Simulation summary

We ran VASP (RPBE) on Os₃Pd on Os(0001) at a strain of −1.5%, a temperature of 25 °C and a pressure of 1 Pa and found that its minimum energy change for swapping with a second-layer atom is 1.12 eV, its barrier for the reaction of atomic oxygen with atomic hydrogen is 1.45 eV and its forward activation energy of the OH + H step is 1.03 eV.